Simulation summary

r2SCAN+rVV10 predicts that C24H24O2S6 [#2] has a second-order elastic constant C24 of -3.6 GPa, a second-order elastic constant C25 of -2.1 GPa, a second-order elastic constant C26 of 0.1 GPa, a second-order elastic constant C34 of -1.3 GPa, a second-order elastic constant C35 of -2.9 GPa and a second-order elastic constant C36 of 2.3 GPa.

r²SCAN predicts that Li(H2SeO3)(HSeO3) [Pc] has a second-order elastic constant C11 of 64.1 GPa, a second-order elastic constant C12 of 12.1 GPa, a second-order elastic constant C13 of 12.0 GPa, a second-order elastic constant C22 of 44.7 GPa, a second-order elastic constant C23 of 23.5 GPa and a second-order elastic constant C33 of 65.9 GPa.

r²SCAN predicts that Ta3Nb4Au2 [#12] has a second-order elastic constant C11 of 282 GPa, a second-order elastic constant C12 of 171 GPa, a second-order elastic constant C13 of 129 GPa, a second-order elastic constant C22 of 250 GPa, a second-order elastic constant C23 of 170 GPa and a second-order elastic constant C33 of 271 GPa.

r2SCAN+U predicts that Sr3MnTiO7 [#107] has a second-order elastic constant C11 of 294 GPa, a second-order elastic constant C12 of 82.4 GPa, a second-order elastic constant C13 of 87.5 GPa, a second-order elastic constant C33 of 272 GPa, a second-order elastic constant C44 of 84.5 GPa and a second-order elastic constant C66 of 106 GPa.